formula; symmetry; case; theory; remark; result
Pb2O(SeO4); C2/m; -; r2SCAN; -; "distance to the convex hull 0.0 meV/atom; cohesive energy (E_coh) 3.91 eV per atom; density 7.17 g cm⁻³; formation energy with SOC -1.041 eV per atom"
CsCuO; Cmcm; -; r²SCAN+rVV10; -; "Cs 5p orbital occupancy per atom 5.9; DOS-weighted average of E − E_VBM over occupied Cs 5p states -9.31 eV; Cu 3d orbital occupancy per atom 9.6; DOS-weighted average of E − E_VBM over occupied Cu 3d states -2.41 eV; O 2p orbital occupancy per atom 5.2; DOS-weighted average of E − E_VBM over occupied O 2p states -3.74 eV"
Al2Au5; C2/c; -; r2SCAN; -; "imaginary part of the interband dielectric function at 0.5 eV 107; imaginary part of the interband dielectric function at 0.75 eV 76; imaginary part of the interband dielectric function at 1 eV 51; imaginary part of the interband dielectric function at 1.25 eV 38; imaginary part of the interband dielectric function at 1.5 eV 25; imaginary part of the interband dielectric function at 2 eV 15"
BeCu2GeS4; I-42m; -; r2SCAN; -; "density 4.08 g cm⁻³; energy relative to competing phases 26 meV/atom; cohesive energy (E_coh) 4.00 eV per atom"
Sr6YRh(BO3)6; R-3; Rh vacancy; r²SCAN with HSE06 band edges; further charges may be stable; "unpaired-electron count n_unp at a net charge of +1 0.00; unpaired-electron count n_unp at a net charge of -2 1; unpaired-electron count n_unp at a net charge of -3 0.00"
GeNbCl5F3; P-1; -; G0W0 from r²SCAN, before the exciton; -; calculated Eg (G0W0, no excitonic correction) 4.34 eV
Ba2C6MgN6O6; R-3; -; r2SCAN; -; "unsigned quadrupole coupling constant (QCC) of O 7.68 MHz; O NQR frequency ν_NQR (highest line) 2.05 MHz; Vzz(N) -5.78 ×10²¹ V/m²; nitrogen electric field gradient (EFG) asymmetry parameter 0.80; unsigned quadrupole coupling constant (QCC) of N 2.85 MHz; N NQR frequency ν_NQR (highest line) 2.71 MHz"
Co5Nb; F-43m; -; r²SCAN with spin–orbit coupling; -; Nb orbital magnetic moment (spin quantization axis along a) -0.014 μB